r2SCAN meta-GGA predicts that GeN4SiZn2 (P21) (at 600 K) has a frequency below which heat is carried in 100 nm grains (50%) of 98 cm-1 and a frequency below which heat is carried in 100 nm grains (90%) of 182 cm-1. r2SCAN meta-GGA gives Mg3CdO4 (Pmn21) (at 300 K) a frequency below which heat is carried in 100 nm grains (50%) of 170 cm-1 and a frequency below which heat is carried in 100 nm grains (90%) of 311 cm-1. r2SCAN meta-GGA gives O9P2Sr2Te (P-1) (at 600 K) a frequency below which heat is carried in 100 nm grains (50%) of 49 cm-1 and a frequency below which heat is carried in 100 nm grains (90%) of 314 cm-1. r2SCAN meta-GGA gives tricalcium aluminate (I4/mmm) (at 600 K) a frequency below which heat is carried in 100 nm grains (50%) of 215 cm-1 and a frequency below which heat is carried in 100 nm grains (90%) of 545 cm-1. r2SCAN+U predicts that TbFeO3 (Pnma) (at 300 K) has a frequency below which heat is carried in 100 nm grains (50%) of 77 cm-1 and a frequency below which heat is carried in 100 nm grains (90%) of 290 cm-1. r2SCAN meta-GGA gives Mg2OS (Pmmn) (at 300 K) a frequency below which heat is carried in 100 nm grains (50%) of 168 cm-1 and a frequency below which heat is carried in 100 nm grains (90%) of 406 cm-1. r2SCAN+rVV10 gives Cd5S4Te (I-4m2) (at 300 K) a frequency below which heat is carried in 100 nm grains (50%) of 47 cm-1 and a frequency below which heat is carried in 100 nm grains (90%) of 106 cm-1. r2SCAN meta-GGA predicts that yttrium silver tungsten oxide (YAgW2O8) (P2/c) (at 300 K) has a frequency below which heat is carried in 100 nm grains (50%) of 92 cm-1 and a frequency below which heat is carried in 100 nm grains (90%) of 692 cm-1. r2SCAN meta-GGA predicts that double perovskite calcium magnesium tungstate (at 300 K) has a frequency below which heat is carried in 100 nm grains (50%) of 83 cm-1 and a frequency below which heat is carried in 100 nm grains (90%) of 300 cm-1. r2SCAN meta-GGA predicts that BiB2O4(OH) (P31) (at 300 K) has a frequency below which heat is carried in 100 nm grains (50%) of 150 cm-1 and a frequency below which heat is carried in 100 nm grains (90%) of 510 cm-1. r2SCAN meta-GGA predicts that huntite-type lanthanum scandium borate (at 300 K) has a frequency below which heat is carried in 100 nm grains (50%) of 105 cm-1 and a frequency below which heat is carried in 100 nm grains (90%) of 289 cm-1. r2SCAN+rVV10 predicts that S2Se2Sn3 (C2/m) (at 300 K) has a frequency below which heat is carried in 100 nm grains (50%) of 45 cm-1 and a frequency below which heat is carried in 100 nm grains (90%) of 145 cm-1. r2SCAN+U predicts that manganese vanadium oxide (Mn2VO6) (P42/mnm) (at 300 K) has a frequency below which heat is carried in 100 nm grains (50%) of 167 cm-1 and a frequency below which heat is carried in 100 nm grains (90%) of 331 cm-1. r2SCAN meta-GGA predicts that 18H-silicon carbide (at 300 K) has a frequency below which heat is carried in 100 nm grains (50%) of 299 cm-1 and a frequency below which heat is carried in 100 nm grains (90%) of 460 cm-1. r2SCAN meta-GGA gives Sr3Mg2Cu2P4 (P-3m1) (at 600 K) a frequency below which heat is carried in 100 nm grains (50%) of 78 cm-1 and a frequency below which heat is carried in 100 nm grains (90%) of 199 cm-1. r2SCAN meta-GGA predicts that CaPdF6 (P-31c) (at 300 K) has a frequency below which heat is carried in 100 nm grains (50%) of 46 cm-1 and a frequency below which heat is carried in 100 nm grains (90%) of 249 cm-1. r2SCAN meta-GGA predicts that ClO2SbSr (Cmcm) (at 600 K) has a frequency below which heat is carried in 100 nm grains (50%) of 75 cm-1 and a frequency below which heat is carried in 100 nm grains (90%) of 406 cm-1. r2SCAN meta-GGA gives FeOPdTe (P4/nmm) (at 300 K) a frequency below which heat is carried in 100 nm grains (50%) of 80 cm-1 and a frequency below which heat is carried in 100 nm grains (90%) of 264 cm-1. r2SCAN+U gives B2Fe3O6 (Pnnm) (at 600 K) a frequency below which heat is carried in 100 nm grains (50%) of 88 cm-1 and a frequency below which heat is carried in 100 nm grains (90%) of 395 cm-1. r2SCAN meta-GGA predicts that NaBS2O8 (P2/c) (at 300 K) has a frequency below which heat is carried in 100 nm grains (90%) of 646 cm-1. r2SCAN meta-GGA gives barium magnesium iridium oxide (Ba3MgIr2O9) (P-3m1) (at 300 K) a frequency below which heat is carried in 100 nm grains (50%) of 78 cm-1 and a frequency below which heat is carried in 100 nm grains (90%) of 191 cm-1. r2SCAN meta-GGA predicts that Sr4BiO7 (P21) (at 300 K) has a frequency below which heat is carried in 100 nm grains (50%) of 45 cm-1 and a frequency below which heat is carried in 100 nm grains (90%) of 133 cm-1. r2SCAN meta-GGA gives barium bismuth oxide (BaBi2O6) (P-31m) (at 600 K) a frequency below which heat is carried in 100 nm grains (50%) of 53 cm-1 and a frequency below which heat is carried in 100 nm grains (90%) of 217 cm-1. r2SCAN meta-GGA predicts that AlCu2InSSe3 (P1) (at 300 K) has a frequency below which heat is carried in 100 nm grains (50%) of 42 cm-1 and a frequency below which heat is carried in 100 nm grains (90%) of 73 cm-1. r2SCAN meta-GGA predicts that yttrium palladium oxide (Y2Pd2O7) (Fd-3m) (at 600 K) has a frequency below which heat is carried in 100 nm grains (50%) of 81 cm-1 and a frequency below which heat is carried in 100 nm grains (90%) of 267 cm-1. r2SCAN+rVV10 gives Al2SbP (P-4m2) (at 300 K) a frequency below which heat is carried in 100 nm grains (50%) of 85 cm-1 and a frequency below which heat is carried in 100 nm grains (90%) of 193 cm-1. r2SCAN meta-GGA predicts that samarium nickel gallium sulfide (Sm3NiGaS7) (P63) (at 300 K) has a frequency below which heat is carried in 100 nm grains (50%) of 43 cm-1 and a frequency below which heat is carried in 100 nm grains (90%) of 107 cm-1. r2SCAN meta-GGA gives barium magnesium silicide (BaMgSi) (Pnma) (at 300 K) a frequency below which heat is carried in 100 nm grains (50%) of 51 cm-1 and a frequency below which heat is carried in 100 nm grains (90%) of 173 cm-1. r2SCAN+rVV10 predicts that cesium selenide (Cs2Se3) (Cmc21) (at 300 K) has a frequency below which heat is carried in 100 nm grains (50%) of 24 cm-1 and a frequency below which heat is carried in 100 nm grains (90%) of 48 cm-1. r2SCAN+rVV10 predicts that intermetallic SrMg5Bi4 (P-3m1) (at 300 K) has a frequency below which heat is carried in 100 nm grains (50%) of 44 cm-1 and a frequency below which heat is carried in 100 nm grains (90%) of 102 cm-1. r2SCAN meta-GGA gives La3Y2Ga3O12 (Ia-3d) (at 600 K) a frequency below which heat is carried in 100 nm grains (50%) of 49 cm-1 and a frequency below which heat is carried in 100 nm grains (90%) of 166 cm-1. r2SCAN meta-GGA gives Cl2Eu2O3Si (I4/m) (at 300 K) a frequency below which heat is carried in 100 nm grains (50%) of 34 cm-1 and a frequency below which heat is carried in 100 nm grains (90%) of 170 cm-1.